Simulation summary

Pd2PtAu in P4/mmm
functional: DFT (r2SCAN)
remark: metallic, and in good metals electrons carry most of the heat
electronic thermal conductivity κ_e at room temperature estimated using the Wiedemann-Franz law: 100 W/(m·K)
B/G ratio: 3.64
speed of sound (longitudinal): 4.06 km/s
speed of sound (transverse waves): 1.82 km/s
Debye-averaged speed of sound: 2.05 km/s
Θ_D: 244 K
minimum lattice thermal conductivity: 0.69 W/(m·K)

LaNiAl₄ in Cmcm
functional: DFT (r2SCAN)
absorption cross section per unit volume of a small sphere in water from 400 to 700 nm: 13 μm²/μm³
absorption cross section per unit volume of a small sphere in water from 700 to 1350 nm: 4.7 μm²/μm³

Cu2ZnSnS4 in I-4, neutral Cu vacancy
functional: DFT (r2SCAN)
vacancy-induced change in total magnetic moment: 0.00 μB

B₄TeO₈ in C2/c
functional: hybrid DFT (HSE06)
computed direct gap E_g^dir: 5.64 eV
computed E_gap with SO coupling: 5.48 eV
computed minimum direct band gap with spin-orbit coupling: 5.55 eV

BiNiNpO₆ in P3̄1c
functional: r2SCAN+U
computed direct gap E_g^dir: 0.38 eV
computed E_gap with SO coupling: 0.18 eV

RbPb2Ta3O10 in P4/mmm
functional: DFT (r2SCAN)
E above hull: 26 meV/atom
cohesive energy per atom: 6.27 eV atom⁻¹
density ρ: 8.38 g/cc
formation enthalpy with spin-orbit coupling: -2.556 eV atom⁻¹

Y4AlS3 in Pm-3m
functional: DFT (r2SCAN)
enthalpy of formation: -1.79 eV atom⁻¹

BaPtO₃ in P6₃mc
functional: DFT (r2SCAN)
ab-plane hole mass: 10 m0
hole effective mass along c: 1.3 m0